First-principles data

Compound; Symmetry; System; Method; Computed band-gap energy [eV]; lab value
monoclinic Bi2GaS4Cl; C2/m; -; r2SCAN+rVV10; 1.7; -
monoclinic intermetallic Pt8NiAg; P2/m; -; hybrid DFT (HSE06); 0.0; -
rhombohedral ZnAlSbTe; R3m; -; hybrid DFT (HSE06); 2.0; -
monoclinic zirconium molybdenum telluride Zr2MoTe6; C2/m; -; r2SCAN+rVV10; 0.0; -
rhombohedral tantalum tungsten molybdenum nitride TaWMoN3; R3; -; DFT (r2SCAN); 0.0; -
CaRhSiN; P4/nmm; -; DFT (r2SCAN); 0.0; -
tetragonal sodium strontium cobalt oxide Na2SrCoO4; I-4; -; hybrid DFT (HSE06); 2.7; -
Sr6HfO8; Fm-3m; -; DD-PBE0+SOC; 6.2; -
(11-20)-oriented trigonal magnesium mercury zinc sulfide Mg2HgZnS4 surface; P3m1; 4.0 Å thick; DFT (PBEsol); 2.6; -
Na8ZrSi6O18; R-3m; -; DFT (r2SCAN); 5.2; -
trigonal sodium thorium arsenide Na2ThAs2; P-3m1; -; LC-ωPBE; 6.0; -
orthorhombic BiSeI; Pnma; -; PBE0; 2.9; optical gap = 1.3 eV (light polarised E parallel to c)